Computed values

PBE gives NbZrSi₂O₈ (space group I4̄, #82) a unit cell volume (Z = 2) of 235.9 Å³ and a volume per atom of 9.831 Å³.

PET-OMat-S (machine-learned potential) predicts that Ba₂MnWO₆ (space group I4/mmm, #139) (remark: not the ground state) has a volume of the unit cell of 289.7 Å³ and a number of formula units Z of 2.

r2SCANh gives V₂P₃O₁₀ (space group P2₁/m, #11) a unit cell volume of 346.2 Å³ and a number of formula units Z of 2.

r2SCAN predicts that CsCeO(AsO₄) (space group C2/c, #15) has a unit cell volume of 575.4 Å³ and a number of formula units Z of 4.

PBE+D3(BJ) gives HfZrCl8 (space group P2) a cell volume V (10 atoms) of 277.4 Å³.

PET-MAD-S 1.6 (machine-learned potential) predicts that CdAlPd₂ (space group Fm3̄m, #225) has a unit cell volume (16 atoms) of 250.7 Å³.

r2SCAN+rVV10 gives C20H22Ag2F12O4S4 (space group P-1) a unit cell volume (64 atoms) of 689.3 Å³.

optB86b-vdW predicts that Tl3InS4 (space group I422) has a cell volume V of 410.9 Å³ and a number of formula units Z of 2.

rVV10 predicts that H₂Pb₂SOI₂ (space group Cm, #8) has a unit cell volume (Z = 2) of 403.9 Å³.

r2SCAN+U gives RbSrMnO4 (space group P212121) a unit cell volume (Z = 4) of 439.6 Å³.

r2SCAN predicts that CaZr(BO₃)₂ (space group R3̄, #148) has a unit cell volume (hexagonal axes) of 340.5 Å³, a number of formula units Z of 3 and a volume per atom of 11.35 Å³.

r2SCAN gives CaLa₄Ni₂N₃ (space group Amm2, #38) a unit cell volume (Z = 2) of 395.0 Å³.

PET-OMAD-S (machine-learned potential) predicts that zinc-blende MgSe has a unit cell volume (8 atoms) of 209.2 Å³ and a volume per atom of 26.15 Å³.

PBE gives Nb6Ni16Si7 (space group Fm-3m) a unit cell volume (Z = 4) of 1426 Å³.

r2SCAN+U predicts that Li₄FeCl₆F (space group F4̄3m, #216) has a conventional cell volume (Z = 4) of 1034 Å³.

N12 gives rock-salt CdS a conventional cell volume (8 atoms) of 158.2 Å³ and a volume per atom of 19.78 Å³.

PET-MAD-S 1.6 (machine-learned potential) predicts that Li₂ScBiTe₄ (space group P2/m, #10) has a cell volume of 224.6 Å³ and a number of formula units Z of 1.

r2SCAN+U gives MgMo₂O₄ (space group Fd3̄m, #227) a conventional cell volume (Z = 8) of 677.6 Å³.

r2SCAN+U gives Li₂MnP₄O₁₂ (space group Pnma, #62) a unit cell volume (Z = 4) of 886.9 Å³ and a volume per atom of 11.67 Å³.

PET-OMAD-S (machine-learned potential) gives BeHgS₂ (space group P4̄m2, #115) a conventional cell volume of 76.01 Å³ and a number of formula units Z of 1.

PBE gives scheelite-type PbWO₄ (space group I4₁/a, #88) a cell volume V (Z = 4) of 376.4 Å³.

r2SCAN+D3(BJ) predicts that Y₄O₂I₃Br (space group Cm, #8) has a volume of the unit cell of 566.1 Å³ and a number of formula units Z of 2.

MACE-MPA-0 (machine-learned potential) predicts that Ti₄Nb₄Ta₄CoCu₃ (space group P4̄3m, #215) has a unit cell volume of 260.0 Å³ and a number of formula units Z of 1.

HSE06 predicts that SiS₂ (space group Ibam, #72) has a unit cell volume (Z = 4) of 381.7 Å³.

r2SCAN predicts that Hf₅Pb₂C₃ (space group I4/mmm, #139) has a volume of the unit cell of 360.8 Å³ and a number of atoms in the cell of 20.

MACE-MPA-0+D3(BJ) (machine-learned potential) predicts that SrYAuS₃ (space group C2/m, #12) has a unit cell volume (Z = 4) of 535.8 Å³.

r2SCAN+rVV10 predicts that BaPb2IF5 (space group P4/nmm) has a unit-cell volume (Z = 2) of 356.2 Å³ and a volume per atom of 19.79 Å³.

r2SCAN predicts that ZrNiZn₂ (space group F4̄3m, #216) has a unit-cell volume (Z = 4) of 235.2 Å³.

WC predicts that ordered Sc₀.₅In₀.₅N (space group R3̄m, #166) has a cell volume (hexagonal axes) of 144.3 Å³, a number of atoms in the cell of 12 and a volume per atom of 12.02 Å³.

RPBE predicts that chalcopyrite CdSnP2 (space group I-42d) has a cell volume (Z = 4) of 432.3 Å³ and a volume per atom of 27.02 Å³.

r2SCAN predicts that Cd₆SSe₄Te (space group C2, #5) has a volume of the unit cell of 700.9 Å³ and a number of atoms in the cell of 24.

N12 gives W₂SiGe (space group P2/m, #10) a unit cell volume of 59.49 Å³, a number of formula units Z of 1 and a volume per atom of 14.87 Å³.